Simulation summary

| Compound | Space group | Method | Energy relative to the P-4m2 structure [meV/atom] |
|---|---|---|---|
| MgCdS₂ | R3m | LAK | 6.69 |